First-principles data

Compound & Space group & System & Functional & Result \\
\hline
tetragonal TiZrGe & I4/mmm, #139 & fixed TiVGe cell & r2SCAN & (ρλ)_c 18.27 10⁻¹⁶ Ω m² \\
MgTiPdIn & P4mm & - & r2SCAN & (ρλ)_c 10.30 10⁻¹⁶ Ω m² \\
tetragonal LaY4Ag & P4/mmm, #123 & - & r2SCAN & (ρλ)_c 21.82 10⁻¹⁶ Ω m² \\
Zn2As & P4/nmm & - & r2SCAN & (ρλ)_c 12.90 10⁻¹⁶ Ω m² \\
Nb2Cu & P4/nmm & on the lattice of Nb2Au & r2SCAN & (ρλ)_c 16.47 10⁻¹⁶ Ω m² \\
Y5Ga & P4/mmm & - & PBEsol & (ρλ)_c 16.72 10⁻¹⁶ Ω m²; ν_VRH 0.258; longitudinal wave speed cL in a polycrystal 4.032 km/s; polycrystalline transverse sound velocity 2.302 km/s; ΘD (elastic) 250.4 K \\
tetragonal Ag5In & P4/mmm, #123 & - & r2SCAN & (ρλ)_c 10.53 10⁻¹⁶ Ω m² \\
tetragonal LaPt2Ge2 & I4/mmm, #139 & - & PBEsol & (ρλ)_c 10.43 10⁻¹⁶ Ω m² \\
TiNbNi2Zn2 & P-3m1 & - & r2SCAN & (ρλ)_c 8.687 10⁻¹⁶ Ω m² \\